compound & symmetry & case & theory & remark & result \\
\hline
TiGeO$_{4}$ & P2$_{1}$/c & titanium vacancy (VTi) & r2SCAN with HSE06 band edges & - & zero phonon line (electron capture at charge -3) 2.11 eV; relaxation energy (electron capture at charge -3) 0.94 eV; mean phonon energy (electron capture at charge -3) 58 meV; lower bound on the Huang Rhys factor (electron capture at charge -3) 16.1; classical barrier to nonradiative capture (electron capture at charge -3) 0.37 eV; emission peak if radiative (electron capture at charge -3) 1.17 eV \\
Mg$_{2}$C$_{3}$ (magnesium sesquicarbide) & Pnnm & carbon vacancy (VC), 4g (0.21, 0.88, 0) & r2SCAN with HSE06 band edges & - & zero phonon line (electron capture at charge +1) 1.26 eV; relaxation energy (electron capture at charge +1) 0.70 eV; mean phonon energy (electron capture at charge +1) 53 meV; lower bound on the Huang Rhys factor (electron capture at charge +1) 13.2; classical barrier to nonradiative capture (electron capture at charge +1) 0.11 eV; emission peak if radiative (electron capture at charge +1) 0.57 eV \\
beta-gallium(III) oxide & - & oxygen self-interstitial ($\mathrm{O_{i}}$) & DD-RSH-CAM & - & zero phonon line (electron capture at charge +1) 3.40 eV; relaxation energy (electron capture at charge +1) 2.17 eV; mean phonon energy (electron capture at charge +1) 71 meV; lower bound on the Huang Rhys factor (electron capture at charge +1) 30.5; classical barrier to nonradiative capture (electron capture at charge +1) 0.17 eV; emission peak if radiative (electron capture at charge +1) 1.23 eV \\
YWN$_{3}$ & C2/c & carbon replacing nitrogen (CN), Wyckoff site 8f, x = 0.14, y = 0.5, z = 0.44 & r2SCAN with HSE06 band edges & further charges may be stable & zero phonon line (electron capture at charge 0) 2.32 eV; relaxation energy (electron capture at charge 0) 0.37 eV; mean phonon energy (electron capture at charge 0) 66 meV; emission peak if radiative (electron capture at charge 0) 1.95 eV \\
YSc$_{2}$N$_{3}$ & P$\bar{3}$m1 & carbon replacing nitrogen (CN), 1b site (0, 0, 0.5) & r2SCAN with HSE06 band edges & - & zero phonon line (hole capture at charge -1) 0.47 eV; relaxation energy (hole capture at charge -1) 0.31 eV; mean phonon energy (hole capture at charge -1) 51 meV; lower bound on the Huang Rhys factor (hole capture at charge -1) 6.2; classical barrier to nonradiative capture (hole capture at charge -1) 0.02 eV \\
C$_{4}$H$_{7}$ClN$_{2}$Na$_{2}$O$_{4}$S & Imma & nitrogen vacancy (VN) & r2SCAN+rVV10 with HSE06 band edges & - & zero phonon line (electron capture at charge +1) 2.64 eV; relaxation energy (electron capture at charge +1) 1.27 eV; mean phonon energy (electron capture at charge +1) 76 meV; lower bound on the Huang Rhys factor (electron capture at charge +1) 16.8; classical barrier to nonradiative capture (electron capture at charge +1) 0.37 eV; emission peak if radiative (electron capture at charge +1) 1.37 eV \\
Ag$_{2}$GeTeS$_{2}$ & Imm2 & antimony replacing germanium (SbGe) & r2SCAN+rVV10 with HSE06 band edges & - & zero phonon line (hole capture at charge 0) 0.56 eV; relaxation energy (hole capture at charge 0) 0.25 eV; mean phonon energy (hole capture at charge 0) 23 meV; lower bound on the Huang Rhys factor (hole capture at charge 0) 11.1; classical barrier to nonradiative capture (hole capture at charge 0) 0.10 eV; emission peak if radiative (hole capture at charge 0) 0.31 eV \\
2H-tungsten diselenide & - & iron replacing tungsten (FeW) & r2SCAN+rVV10 with HSE06 band edges & - & zero phonon line (hole capture at charge -1) 0.81 eV; relaxation energy (hole capture at charge -1) 0.02 eV; emission peak if radiative (hole capture at charge -1) 0.79 eV; emission width at 300 K (hole capture at charge -1) 0.07 eV \\
YScO$_{3}$ (yttrium scandate) & P6$_{3}$cm & magnesium replacing yttrium (MgY), Wyckoff position 4b at (1/3, 2/3, 0.04) & r2SCAN with HSE06 band edges & further charges may be stable & zero phonon line (electron capture at charge 0) 3.85 eV; relaxation energy (electron capture at charge 0) 1.29 eV; mean phonon energy (electron capture at charge 0) 59 meV; lower bound on the Huang Rhys factor (electron capture at charge 0) 21.7; classical barrier to nonradiative capture (electron capture at charge 0) 1.28 eV; emission peak if radiative (electron capture at charge 0) 2.57 eV \\
Mg$_{2}$SeS & P3m1 & manganese replacing magnesium (MnMg), Wyckoff position 1b at (1/3, 2/3, 0.48) & r2SCAN with HSE06 band edges & - & zero phonon line (electron capture at charge +1) 3.34 eV; relaxation energy (electron capture at charge +1) 0.42 eV; mean phonon energy (electron capture at charge +1) 33 meV; emission peak if radiative (electron capture at charge +1) 2.92 eV \\
Sr$_{3}$SbBO$_{3}$ & P6$_{3}$/mmc & boron vacancy (VB) & r2SCAN with HSE06 band edges & - & zero phonon line (electron capture at charge -2) 1.66 eV; relaxation energy (electron capture at charge -2) 0.71 eV; mean phonon energy (electron capture at charge -2) 47 meV; lower bound on the Huang Rhys factor (electron capture at charge -2) 15.2; classical barrier to nonradiative capture (electron capture at charge -2) 0.32 eV; emission peak if radiative (electron capture at charge -2) 0.95 eV \\
Ruddlesden-Popper K$_{3}$Zn$_{2}$F$_{7}$ & - & fluorine vacancy (VF), 2b site (0, 0, 0.5) & r2SCAN with HSE06 band edges & - & zero phonon line (hole capture at charge -1) 4.57 eV; relaxation energy (hole capture at charge -1) 2.24 eV; mean phonon energy (hole capture at charge -1) 36 meV; lower bound on the Huang Rhys factor (hole capture at charge -1) 62.7; classical barrier to nonradiative capture (hole capture at charge -1) 0.60 eV; emission peak if radiative (hole capture at charge -1) 2.33 eV \\
Li$_{2}$O (lithia) & Pnma & sulfur replacing oxygen (SO) & r2SCAN with HSE06 band edges & further charges may be stable & zero phonon line (electron capture at charge +1) 6.37 eV; relaxation energy (electron capture at charge +1) 1.30 eV; mean phonon energy (electron capture at charge +1) 67 meV; lower bound on the Huang Rhys factor (electron capture at charge +1) 19.4; classical barrier to nonradiative capture (electron capture at charge +1) 4.93 eV; emission peak if radiative (electron capture at charge +1) 5.07 eV \\
MgO & Fm-3m & interstitial C & HSE06 & - & zero phonon line (electron capture at charge +1) 3.65 eV; relaxation energy (electron capture at charge +1) 1.73 eV; emission peak if radiative (electron capture at charge +1) 1.93 eV; emission width at 300 K (electron capture at charge +1) 1.07 eV \\
zinc-blende GeSi & F-43m & Fe on Si's site & r2SCAN with HSE06 band edges & further charges may be stable & zero phonon line (hole capture at charge -1) 0.68 eV; relaxation energy (hole capture at charge -1) 0.10 eV; mean phonon energy (hole capture at charge -1) 28 meV; lower bound on the Huang Rhys factor (hole capture at charge -1) 3.5; classical barrier to nonradiative capture (hole capture at charge -1) 0.89 eV; emission peak if radiative (hole capture at charge -1) 0.58 eV \\
AuAsO$_{4}$ & C2/c & silicon replacing arsenic (SiAs) & r2SCAN with HSE06 band edges & - & zero phonon line (electron capture at charge 0) 2.13 eV; relaxation energy (electron capture at charge 0) 0.28 eV; mean phonon energy (electron capture at charge 0) 55 meV; lower bound on the Huang Rhys factor (electron capture at charge 0) 5.0; classical barrier to nonradiative capture (electron capture at charge 0) 3.11 eV; emission peak if radiative (electron capture at charge 0) 1.86 eV \\
KNaS & Pnma & terbium replacing sodium (TbNa) & r2SCAN with HSE06 band edges & further charges may be stable & zero phonon line (hole capture at charge +1) 2.66 eV; relaxation energy (hole capture at charge +1) 0.71 eV; mean phonon energy (hole capture at charge +1) 26 meV; lower bound on the Huang Rhys factor (hole capture at charge +1) 27.3; classical barrier to nonradiative capture (hole capture at charge +1) 1.35 eV; emission peak if radiative (hole capture at charge +1) 1.95 eV \\
PdSeO$_{3}$ (palladium selenite) & P2$_{1}$/m & oxygen vacancy (VO), Wyckoff position 4f (0.3, 0.54, 0.29) & r2SCAN+rVV10 with HSE06 band edges & - & zero phonon line (hole capture at charge -1) 2.36 eV; relaxation energy (hole capture at charge -1) 0.22 eV; mean phonon energy (hole capture at charge -1) 55 meV; lower bound on the Huang Rhys factor (hole capture at charge -1) 4.0; classical barrier to nonradiative capture (hole capture at charge -1) 5.17 eV; emission peak if radiative (hole capture at charge -1) 2.14 eV \\
h-boron nitride & P6$_{3}$/mmc & sulfur replacing nitrogen (SN) & r2SCAN+rVV10 with HSE06 band edges & The perfect crystal gains by a distortion that a defect or a carrier set off in another calculation, so it is probably unstable at 0 K, and these numbers are for the undistorted form & zero phonon line (hole capture at charge 0) 3.93 eV; relaxation energy (hole capture at charge 0) 0.55 eV; mean phonon energy (hole capture at charge 0) 90 meV; lower bound on the Huang Rhys factor (hole capture at charge 0) 6.1; classical barrier to nonradiative capture (hole capture at charge 0) 5.24 eV; emission peak if radiative (hole capture at charge 0) 3.39 eV \\
Na$_{4}$PbO$_{4}$ (sodium orthoplumbate) & P$\bar{1}$ & manganese replacing lead (MnPb) & r2SCAN with HSE06 band edges & further charges may be stable & zero phonon line (electron capture at charge +2) 2.51 eV; relaxation energy (electron capture at charge +2) 0.94 eV; mean phonon energy (electron capture at charge +2) 77 meV; lower bound on the Huang Rhys factor (electron capture at charge +2) 12.2; emission peak if radiative (electron capture at charge +2) 1.58 eV \\
Y$_{3}$CuO$_{6}$ & P$\bar{1}$ & yttrium vacancy (VY), Wyck. 2i, x/a = 0.39, y/b = 0.47, z/c = 0.73 & r2SCAN with HSE06 band edges & further charges may be stable & zero phonon line (hole capture at charge -1) 1.22 eV; relaxation energy (hole capture at charge -1) 0.50 eV; classical barrier to nonradiative capture (hole capture at charge -1) 0.27 eV; emission peak if radiative (hole capture at charge -1) 0.73 eV \\
CuZn$_{2}$InSe$_{4}$ & I$\bar{4}$2m & selenium vacancy (VSe) & r2SCAN with HSE06 band edges & further charges may be stable & zero phonon line (electron capture at charge +2) 0.92 eV; classical barrier to nonradiative capture (electron capture at charge +2) 0.02 eV \\
WMoSe4 & P-6m2 & Re on W's site & r2SCAN+rVV10 with HSE06 band edges & - & zero phonon line (hole capture at charge 0) 1.07 eV; relaxation energy (hole capture at charge 0) 0.20 eV; mean phonon energy (hole capture at charge 0) 16 meV; lower bound on the Huang Rhys factor (hole capture at charge 0) 12.1; classical barrier to nonradiative capture (hole capture at charge 0) 0.95 eV; emission peak if radiative (hole capture at charge 0) 0.87 eV \\
Zr3N4 & Pnma & V on Zr's site, site 4c at 0.07 0.25 0.12 & r2SCAN with HSE06 band edges & - & zero phonon line (hole capture at charge 0) 1.42 eV; relaxation energy (hole capture at charge 0) 0.56 eV; mean phonon energy (hole capture at charge 0) 70 meV; lower bound on the Huang Rhys factor (hole capture at charge 0) 8.0; classical barrier to nonradiative capture (hole capture at charge 0) 0.33 eV; emission peak if radiative (hole capture at charge 0) 0.85 eV \\
pyrite-type SnO2 & Pa-3 & V on Sn's site & r2SCAN with HSE06 band edges & further charges may be stable & zero phonon line (hole capture at charge 0) 1.64 eV; relaxation energy (hole capture at charge 0) 0.57 eV; mean phonon energy (hole capture at charge 0) 69 meV; lower bound on the Huang Rhys factor (hole capture at charge 0) 8.2; emission peak if radiative (hole capture at charge 0) 1.07 eV \\
BaBiSbO$_{6}$ & P$\bar{3}$1c & antisite antimony on the bismuth sublattice (SbBi) & r2SCAN with HSE06 band edges & - & zero phonon line (electron capture at charge +1) 2.45 eV; relaxation energy (electron capture at charge +1) 1.51 eV; mean phonon energy (electron capture at charge +1) 57 meV; lower bound on the Huang Rhys factor (electron capture at charge +1) 26.2; classical barrier to nonradiative capture (electron capture at charge +1) 0.15 eV; emission peak if radiative (electron capture at charge +1) 0.94 eV \\
KNb$_{3}$O$_{8}$ (potassium triniobate) & Cmcm & molybdenum replacing niobium (MoNb), Wyckoff site 8f, x = 0, y = 0.37, z = 0.06 & r2SCAN with HSE06 band edges & - & zero phonon line (hole capture at charge 0) 3.13 eV; relaxation energy (hole capture at charge 0) 0.78 eV; mean phonon energy (hole capture at charge 0) 86 meV; lower bound on the Huang Rhys factor (hole capture at charge 0) 9.1; classical barrier to nonradiative capture (hole capture at charge 0) 1.76 eV; emission peak if radiative (hole capture at charge 0) 2.35 eV \\
Sr9Cu2Zn4O14 & C2/m & Fe on Zn's site, site 4i at 0.39 0 0.8 & r2SCAN with HSE06 band edges & - & zero phonon line (hole capture at charge 0) 2.63 eV; relaxation energy (hole capture at charge 0) 1.02 eV; mean phonon energy (hole capture at charge 0) 54 meV; lower bound on the Huang Rhys factor (hole capture at charge 0) 18.9; classical barrier to nonradiative capture (hole capture at charge 0) 0.64 eV; emission peak if radiative (hole capture at charge 0) 1.61 eV \\
Mg$_{3}$V$_{2}$O$_{8}$ (magnesium orthovanadate) & R$\bar{3}$m & nitrogen replacing oxygen ($\mathrm{N_{O}}$), Wyckoff site 18h, x = 0.15, y = 0.85, z = 0.58 & r2SCAN with HSE06 band edges & - & zero phonon line (electron capture at charge 0) 2.31 eV; relaxation energy (electron capture at charge 0) 0.84 eV; mean phonon energy (electron capture at charge 0) 83 meV; lower bound on the Huang Rhys factor (electron capture at charge 0) 10.1; classical barrier to nonradiative capture (electron capture at charge 0) 0.64 eV; emission peak if radiative (electron capture at charge 0) 1.47 eV \\
Zn$_{4}$V$_{2}$O$_{9}$ & P2$_{1}$ & molybdenum replacing vanadium ($\mathrm{Mo_{V}}$), position 2a, x/a = 0.04, y/b = 0.7, z/c = 0.56 & r2SCAN with HSE06 band edges & further charges may be stable & zero phonon line (hole capture at charge 0) 3.09 eV; relaxation energy (hole capture at charge 0) 0.76 eV; mean phonon energy (hole capture at charge 0) 86 meV; lower bound on the Huang Rhys factor (hole capture at charge 0) 8.9; classical barrier to nonradiative capture (hole capture at charge 0) 1.78 eV; emission peak if radiative (hole capture at charge 0) 2.33 eV \\
La$_{2}$Ti$_{2}$SiO$_{9}$ & C2/m & magnesium replacing lanthanum (MgLa), Wyck. 4i, x/a = 0.11, y/b = 0, z/c = 0.69 & r2SCAN with HSE06 band edges & further charges may be stable & zero phonon line (electron capture at charge 0) 3.08 eV; relaxation energy (electron capture at charge 0) 1.25 eV; mean phonon energy (electron capture at charge 0) 68 meV; lower bound on the Huang Rhys factor (electron capture at charge 0) 18.5; classical barrier to nonradiative capture (electron capture at charge 0) 0.66 eV; emission peak if radiative (electron capture at charge 0) 1.82 eV \\
SrCa$_{2}$O$_{3}$ & P$\bar{3}$m1 & nickel replacing calcium (NiCa) & r2SCAN with HSE06 band edges & - & zero phonon line (hole capture at charge -1) 3.75 eV; relaxation energy (hole capture at charge -1) 1.68 eV; mean phonon energy (hole capture at charge -1) 32 meV; lower bound on the Huang Rhys factor (hole capture at charge -1) 52.1; classical barrier to nonradiative capture (hole capture at charge -1) 0.63 eV; emission peak if radiative (hole capture at charge -1) 2.06 eV \\